Crystal & Space group & Theory & Remark & Magnetic moment [μB per formula unit] \\
\hline
Ca$_{2}$MnI$_{6}$ & P$\bar{3}$1m, trigonal & HSE & another spin order may be lower & 5.00 \\